rock-salt magnesium selenide (Fm3̄m), arsenic atom occupying a selenium lattice site, in the growth regime where the defect forms most readily by r²SCAN with HSE06 band edges (remark: further charges may be stable) → formation energy with the Fermi level at midgap 0.80 eV